{"formula": "CsRbKTe3", "sg": "Amm2", "xc": "r2SCAN+rVV10", "conventional cell volume [Å³]": 1127, "number of atoms in the cell": 24, "volume per atom [Å³]": 46.97}
{"formula": "Zn15SiSe6S10", "sg": "R3m, No. 160", "xc": "r2SCAN+rVV10", "cell volume (hexagonal axes) [Å³]": 1994, "number of formula units Z": 3}
{"formula": "Na2GeMoN4", "sg": "I-4, No. 82", "xc": "PET-OMat-S (machine-learned potential)", "conventional cell volume [Å³]": 231.8, "number of atoms in the cell": 16, "volume per atom [Å³]": 14.49}
{"formula": "Ti2CuAl", "sg": "Pmmm, No. 47", "xc": "r²SCAN", "volume of the conventional unit cell (Z = 2) [Å³]": 120.0}
{"formula": "LuHgSn", "sg": "F-43m", "xc": "SevenNet-0 (machine-learned potential)", "volume of the unit cell (Z = 4) [Å³]": 320.8}
{"formula": "LaLuO3", "sg": "P21/m", "xc": "GGA-PBE", "conventional cell volume (Z = 2) [Å³]": 146.0}
{"formula": "PtPdSi", "sg": "P-43m, No. 215", "xc": "GGA-PBE", "unit cell volume [Å³]": 188.7, "number of atoms in the cell": 12}
{"formula": "CdSe", "sg": "Fm-3m", "xc": "SCAN+rVV10", "unit cell volume [Å³]": 181.9, "number of atoms in the cell": 8}
{"formula": "Ti3ZnB4", "sg": "Pmmm, No. 47", "xc": "r²SCAN", "cell volume (8 atoms) [Å³]": 80.96}
{"formula": "Nb3MoNi2Cu2", "sg": "P4mm, No. 99", "xc": "r²SCAN", "volume of the unit cell [Å³]": 115.4, "number of atoms in the cell": 8}
{"formula": "TiIrCu4", "sg": "F-43m, No. 216", "xc": "HSE", "unit cell volume [Å³]": 302.5, "number of formula units Z": 4}
{"formula": "Sr3CaO4", "sg": "Cmmm, No. 65", "xc": "PET-MAD-S 1.6 (machine-learned potential)", "cell volume V [Å³]": 262.5, "number of atoms in the cell": 16}
{"formula": "LaInGeN2O2", "sg": "P3m1", "xc": "MS-PBEl", "volume of the conventional unit cell (7 atoms) [Å³]": 115.8, "volume per atom [Å³]": 16.54}
{"formula": "GaTeCl", "sg": "Pnnm", "xc": "vdW-DF-cx", "unit-cell volume [Å³]": 342.2, "number of formula units Z": 4}
{"formula": "AgAu", "sg": "Pmma, No. 51", "xc": "GGA-PBEsol", "unit-cell volume (Z = 2) [Å³]": 67.11}
{"formula": "Pd2PbSn3", "sg": "R3m, No. 160", "xc": "r²SCAN", "unit cell volume (hexagonal axes) [Å³]": 422.6, "number of formula units Z": 3}
{"formula": "ZrTiSi4", "sg": "F222", "xc": "GGA-PBE", "unit cell volume [Å³]": 372.2, "number of formula units Z": 4}
{"formula": "GeAs2S5", "sg": "Pba2", "xc": "r2SCAN+rVV10", "cell volume (16 atoms) [Å³]": 384.6, "volume per atom [Å³]": 24.04}
{"formula": "Ba5Sb2OSe", "sg": "P4/mmm, No. 123", "xc": "WC", "cell volume (Z = 1) [Å³]": 324.1}
{"formula": "Ba2NiCu", "sg": "Amm2, No. 38", "xc": "LDA", "unit-cell volume (Z = 2) [Å³]": 207.9, "volume per atom [Å³]": 25.99}
{"formula": "BaMgAu2In2", "sg": "P-3m1, No. 164", "xc": "HSEsol", "cell volume [Å³]": 151.5, "number of atoms in the cell": 6, "volume per atom [Å³]": 25.25}
{"formula": "SiC", "sg": "Cm", "xc": "PET-OMat-S (machine-learned potential)", "unit-cell volume (Z = 6) [Å³]": 128.4}
{"formula": "Ba3Sr2In4", "sg": "P-3m1, No. 164", "xc": "MACE-MPA-0 (machine-learned potential)", "unit cell volume [Å³]": 347.9, "number of formula units Z": 1, "volume per atom [Å³]": 38.65}
{"formula": "NbFeAs", "sg": "F-43m, No. 216", "xc": "PET-OMat-S+D3(BJ) (machine-learned potential)", "unit-cell volume [Å³]": 180.5, "number of formula units Z": 4, "volume per atom [Å³]": 15.04}